## AuSbO4 (Cmmm)
r2SCAN+rVV10 results
energy above the ground-state hull: 65 meV/atom
E_coh: 3.88 eV per atom
mass per unit volume: 7.70 g cm⁻³
energy of formation including the spin-orbit interaction: -0.888 eV per atom

## Sr2FeGaAsO3 (P4/nmm), double counting: following, bands: r2scan, kelvin: 600
r2SCAN+DMFT at 600 K, paramagnetic results
band gap of the paramagnetic state from DMFT: 0.0 eV
long-lived local magnetic moment (DMFT): 2.23 μ_B
DMFT instantaneous local magnetic moment: 2.68 μ_B

## Al2SeS (Pmn21)
r2SCAN results
frequency of the lowest Γ-point optical mode (negative values denote imaginary frequencies): 65.30 1/cm
mean phonon thermal conductivity κ_ph at a temperature of 300 K: 9.638 W m⁻¹ K⁻¹
isotropic average of the lattice thermal conductivity tensor at 300 K in the absence of isotopic disorder: 9.898 W m⁻¹ K⁻¹

## Y3AsO6 (R-3)
r2SCAN results
C33: 193.3 GPa
C44: 56.04 GPa
Poisson's ratio (Voigt–Reuss–Hill average): 0.324
longitudinal sound velocity v_l (polycrystalline): 6.695 km/s
transverse wave speed c_T in a polycrystalline solid: 3.418 km/s
θ_D from elastic constants: 469.4 K

## LuCo (Pm-3m)
r2SCAN results
maximum site-projected spin moment: 1.115 μ_B
relative energy vs. the Cmcm polymorph: -104.2 meV/atom

## Sc4MgRu3 intermetallic (P4/mmm)
r2SCAN results
bulk modulus B_0: 94 GPa

## Sr7W4O19 (strontium tungsten oxide) (C2/m), F-on-O substitution
the study of a defect in HSE06 (with r2SCAN's lattice and size correction) results
HSE06 depth of the defect's deepest level from the nearer band edge: 0.35 eV
F donor level below the conduction band minimum (HSE06): 0.35 eV

## NbOI3 (C2)
r2SCAN+rVV10 results
theoretical nonpolar reference bandgap: 0.82 eV

## CaSn4Te5 (calcium tin telluride) (I4/mmm)
r2SCAN+rVV10 shifted to the HSE06 gap results
theoretical excess of the optical onset over the energy gap: 0.09 eV
photon energy at which the direct absorption coefficient reaches 10 μm⁻¹: 0.98 eV
589 nm absorption coefficient due to k-conserving transitions: 95 per μm
ideal PCE at 0.5 μm absorber thickness (direct transitions only): 15.4 %

## CrTaC2 (chromium tantalum carbide) (P4/mmm), (110) surface plane, t_film = 4.3 Å
v2-sregTM results
remark: doubtful
work function: 3.72 eV

## Na2ThAs2 (sodium thorium arsenide) (P-3m1)
PBEsol results
conduction-band effective mass: 0.52 mₑ

## CaMo2O4 (calcium molybdenum oxide) (Cm)
r2SCAN+U shifted to the HSE06 gap results
theoretical excess of the optical onset over the energy gap: 0.32 eV
photon energy at which the direct absorption coefficient reaches 10 μm⁻¹: 3.75 eV
589 nm absorption coefficient due to k-conserving transitions: 0.00 per μm
ideal PCE at 0.5 μm absorber thickness (direct transitions only): 5.5 %